Y₃In₄Al₂ [C2/m]
functional: r2SCAN meta-GGA
mean distance from the In site to its 3 nearest neighbours: 2.778 Å